First-principles data

* a-SiCaBON (27.3 at.% Si, 10.8 at.% Ca, 5.2 at.% B, 23.2 at.% O and 33.4 at.% N): r2SCAN+rVV10 (remark: a learned potential made the glass) mean bond length 1.945 Å, formation energy -1.908 eV/atom